Computed values

Compound & Space group & System & Method & Remark & Result \\
\hline
tetragonal La2CuZn4Si3 & P-4m2 & - & DFT (r2SCAN) & - & nearest neighbours (Zn–Si) 2.45 Å; nearest neighbours (Cu–Zn) 2.47 Å; nearest neighbours (La–Si) 3.20 Å \\
KMg4SbBi2 & P4/mmm & - & PET-OMAD-S (machine-learned potential) & - & lowest optical phonon at the zone centre (negative if imaginary) 43.64 cm⁻¹ \\
orthorhombic Mg2ZnSe2S & Cmc21 & - & DFT (r2SCAN) & - & electron mass (along c) 0.21 m_e; electron mass (along b) 0.23 m_e; electron mass (along a) 0.23 m_e \\
AgTeSe3 & C2/m & holes & r²SCAN + spin-orbit coupling & The undoped crystal's own electrons and holes change the coefficient by 10 μV/K or more up to 10²⁰ per cm³ at 300 K, up to 10²⁰ at 600 K and up to 10²¹ at 900 K, and the second set's often at heavier doping and lower temperature too. Those values, of which some even have their sign reversed, hang on the overlap, and on giving electrons and holes the same relaxation time. r2SCAN can close a real gap. HSE06 gives these bands a gap of 0.16 eV & highest power factor over relaxation time (300 K) 5.4 ×10¹⁰ W/(m K² s); highest power factor over relaxation time (600 K) 6.9 ×10¹⁰ W/(m K² s); highest power factor over relaxation time (900 K) 5.7 ×10¹⁰ W/(m K² s) \\
monoclinic LiSrSmS3 & C2/m & - & DFT (r2SCAN) & - & hole mass (at 16° from [101]) 0.70 m_e; hole mass (at 23° from [10−1]) 2.4 m_e; hole mass (along b) 4.8 m_e \\
trigonal ScCuP2Se6 & P-31c & - & r²SCAN+D3(BJ) & - & energy of formation -0.6 eV/atom \\
zinc blende CuF & - & - & RPBE & - & volume 16 Å³/atom \\
monoclinic Na3SiSe4 & P21/c & nitrogen atom occupying a selenium lattice site, Wyck. 4e, frac. coords [0.48, 0.15, 0.22] & r²SCAN+rVV10 with HSE06 band edges & - & transition level above valence band (+1/0) 0.20 eV; transition level below conduction band (+1/0) 2.54 eV; transition level above valence band (0/-1) 1.33 eV; transition level below conduction band (0/-1) 1.40 eV \\
tetragonal Sc3ZrZn2 & P4/mmm & - & DFT (r2SCAN) & - & shear modulus 42.6 GPa; Young's modulus 108 GPa; Poisson ratio 0.27; density 4.85 g/cm³; hydrostatic bulk modulus 77.0 GPa; universal anisotropy index 1.5 \\
gallium arsenide (111)B [F-43m] deposited on CaZn2P2(0001) [P-3m1] & - & - & r²SCAN+rVV10 & - & work of separation 1.10 J/m²; shortest distance across 2.24 Å; interface dipole -0.197 eV \\
hexagonal Y4InC2S & P-6m2 & - & DFT (r2SCAN) & - & plasma frequency 2.66 eV; rms Fermi velocity 3.72 ×10⁵ m/s; resistivity times mean free path 45.6 ×10⁻¹⁶ Ω m²; lowest plasma frequency 0.18 eV; highest plasma frequency 3.26 eV; resistivity times mean free path along best axis 30.7 ×10⁻¹⁶ Ω m² \\
orthorhombic Nb5Si & Cmmm & - & DFT (r2SCAN) & - & energy of formation -0.2 eV/atom \\
orthorhombic CaIn5 & Immm & - & DFT (r2SCAN) & - & reflectance (450 nm) 83 %; reflectance (550 nm) 83 %; reflectance (633 nm) 84 %; reflectance (650 nm) 84 % \\
orthorhombic Tl2AgBrCl2 & Cmcm & - & r²SCAN+rVV10 & - & quadrupole coupling size (Br) 105 MHz; highest NQR line (Br) 57.5 MHz; field gradient Vzz (Cl) 2.05 ×10²¹ V/m²; field gradient's asymmetry (Cl) 0.44; quadrupole coupling size (Cl) 4.05 MHz; highest NQR line (Cl) 2.09 MHz \\
trigonal V2CSe2 & P-3m1 & - & r²SCAN+rVV10 & - & net moment 0.0 μB/atom \\
Mg3Cu3S4Te2 & P3m1 & at 4 GPa & hybrid DFT (HSE06) & - & calculated band gap 0.0 eV \\
Sr2Ti7O16 & R-3 & - & DFT (r2SCAN) & - & elastic constant (C15) 26.6 GPa \\
orthorhombic Ti3Mn5Al & Ama2 & - & DFT (r2SCAN) & the magnetic order is undecided & net moment 0.4 μB/atom \\
CaSnTe2 & C2/m & - & r²SCAN+rVV10 & - & net moment 0.0 μB/atom \\
tetragonal MgZr2In & P4/mmm & - & GAM & - & density of states within about 0.4 eV of the Fermi level 0.896 states/eV per atom \\
orthorhombic Ba2ZnHfS5 & Cmc21 & - & r²SCAN+rVV10 & - & electron density of states mass 0.79 m_e; effective density of conduction states at 300 K 1.7e+19 per cm³; distance to the next conduction band 0.30 eV; hole mass 1.3 m_e; hole density of states mass 1.3 m_e; effective density of valence states at 300 K 3.6e+19 per cm³ \\
triclinic Ba3As5PN8O6 & P1 & - & hybrid DFT (HSE06) & - & density 5.054 g/cm³; mean distance to the nearest neighbour 1.827 Å; lattice constant a 6.539 Å; lattice constant b 7.670 Å; lattice constant c 7.726 Å; mean distance from P to its 4 nearest neighbours 1.616 Å \\
monoclinic AgAu3Sb4Te4 & Cm & - & DFT (PBEsol) & - & volume 26 Å³/atom \\
cubic Sc3GeC & Pm-3m & - & DFT (r2SCAN) & - & states at the Fermi level per eV per atom of its element (Sc 3d) 0.72; states at the Fermi level per eV per atom of its element (Ge 4s) 0.001; states at the Fermi level per eV per atom of its element (Ge 4p) 0.009; states at the Fermi level per eV per atom of its element (C 2p) 0.032 \\